DFT results

With r²SCAN, we obtain for sodium tin selenide (Na4SnSe4) (P-421c) a unit cell volume (Z = 2) of 484.6 Å³.
With r2SCAN-L, we obtain for YPt3Ga4 (P4/mmm) a unit cell volume (Z = 1) of 146.6 Å³.
With r2SCAN+D3(BJ), we obtain for GaSeCl (P21/m) a volume of the unit cell (Z = 2) of 156.4 Å³.
Calculations on Ta4Ti2C3N3 (P-62m) with SevenNet-l3i5 (machine-learned potential) yield a conventional cell volume (Z = 1) of 131.7 Å³.
With PBEsol, we obtain for chromium silver sulfide (Cr3AgS8) (C2/m) a unit cell volume (24 atoms) of 472.7 Å³ and a volume per atom of 19.70 Å³.
Calculations on NaTlSb2Se4 (C2/m) with SevenNet-0 (machine-learned potential) yield a unit cell volume of 452.9 Å³ and a number of formula units Z of 2.
Calculations on bismuth aluminum telluride (BiAlTe3) (P21/m) with PBEsol yield a unit cell volume of 362.1 Å³ and a number of atoms in the cell of 10.
Calculations on CaMn2NAs (Cmcm) with PBEsol yield a unit cell volume of 274.7 Å³ and a number of atoms in the cell of 20.